LAK gives NaInTe<sub>2</sub> [I4/mcm] a volume of the unit cell (16 atoms) of 544.8 Å³ and a volume per atom of 34.05 Å³. PET-OMat-S (machine-learned potential) predicts that Lu<sub>3</sub>RuGa<sub>2</sub>Zn<sub>3</sub> [P-62m] has a unit cell volume (9 atoms) of 170.9 Å³ and a volume per atom of 18.98 Å³. DFT-PBE gives antifluorite dirubidium sulfide a unit-cell volume (12 atoms) of 480.6 Å³ and a volume per atom of 40.05 Å³. r²SCAN+U predicts that NiGeF<sub>6</sub> [R-3] has a cell volume V (hexagonal axes) of 276.0 Å³ and a number of formula units Z of 3. r²SCAN+rVV10 gives PmMgIn<sub>2</sub> [Fm-3m] a cell volume of 402.6 Å³ and a number of formula units Z of 4. DFT (r2SCAN) gives barium hydride nitride [R3m] a unit cell volume (hexagonal axes) of 282.7 Å³ and a number of formula units Z of 3. DFT-PBE predicts that zinc-blende InP [F-43m] has a cell volume of 211.6 Å³ and a number of formula units Z of 4. r²SCAN+U gives NaPt<sub>2</sub>CrO<sub>6</sub> [P6<sub>3</sub>/mcm] a unit cell volume of 278.2 Å³ and a number of formula units Z of 2. DFT-PBE predicts that Dy<sub>3</sub>Mg<sub>13</sub> [Im-3m] has a cell volume V of 795.8 Å³, a number of atoms in the cell of 32 and a volume per atom of 24.87 Å³. GAM predicts that InAg4Sn [C2/m] (remark: doubtful: it relaxed to a cell whose proportions differ from the given one's by over 8%) has a unit cell volume (Z = 2) of 251.4 Å³ and a volume per atom of 20.95 Å³. hybrid DFT (HSE06) gives Zr<sub>3</sub>VC<sub>2</sub>P<sub>2</sub> [P-3m1] a volume of the conventional unit cell (16 atoms) of 228.7 Å³. DFT (r2SCAN) gives Cu<sub>2</sub>MgSiS<sub>4</sub> [I-4] a cell volume of 298.1 Å³ and a number of formula units Z of 2. SevenNet-0 (machine-learned potential) gives RuCoPtNi [P4mm] a cell volume V (Z = 1) of 50.40 Å³ and a volume per atom of 12.60 Å³. r²SCAN+rVV10 predicts that Sr<sub>3</sub>Ga<sub>2</sub>P<sub>4</sub> [C2/c] has a conventional cell volume (Z = 4) of 887.0 Å³. DFT (r2SCAN) gives ScGeH [I4<sub>1</sub>/amd] a unit cell volume (24 atoms) of 315.8 Å³. AM05 gives Hg<sub>4</sub>SSe<sub>2</sub>Te [R3m] a unit cell volume (hexagonal axes) of 714.9 Å³, a number of atoms in the cell of 24 and a volume per atom of 29.79 Å³.